Calculations on YLa2SbP in Pmc21, no. 26 with PBEsol yield a unit-cell volume (10 atoms) of 273.7 Å³.
With r2SCAN, we obtain for Al4IrCaSi2 in P4/mmm, no. 123 a volume of the unit cell (8 atoms) of 143.6 Å³ and a volume per atom of 17.95 Å³.
With HSE06, we obtain for Sn2Sr3O7 in Cmcm, no. 63 a conventional cell volume (Z = 4) of 678.2 Å³.
With LDA, we obtain for diniobium nitride in P42/mnm, no. 136 a unit cell volume (Z = 2) of 79.23 Å³.
With HSE06+D3, we obtain for SnSSe in Pm, no. 6 a volume of the conventional unit cell of 301.2 Å³ and a number of atoms in the cell of 12.
Calculations on C9H9F3N2O3S in P21, no. 4 with r²SCAN+rVV10 yield a unit cell volume (Z = 2) of 523.3 Å³.
With r²SCAN+rVV10, we obtain for rock salt lead selenide a unit cell volume of 231.6 Å³ and a number of formula units Z of 4.
Calculations on Zn2Ti3Hf in P4mm, no. 99 with r²SCAN+SOC yield a volume of the conventional unit cell of 101.5 Å³, a number of formula units Z of 1 and a volume per atom of 16.92 Å³.
Calculations on La2YScO6 in R3 with HSE06 yield a unit-cell volume (hexagonal axes) of 453.3 Å³, a number of atoms in the cell of 30 and a volume per atom of 15.11 Å³.
Calculations on PuLiRb2Br5 in Cmc21, no. 36 with r²SCAN+U yield a unit cell volume of 1249 Å³, a number of atoms in the cell of 36 and a volume per atom of 34.70 Å³.
With PBE, we obtain for Ga3AlP4 in P-43m, no. 215 a unit cell volume of 169.6 Å³ and a number of formula units Z of 1.
Calculations on ScMn2CrN in P4/mmm, no. 123 with PBE (remark: doubtful) yield a unit cell volume of 118.2 Å³ and a number of atoms in the cell of 10.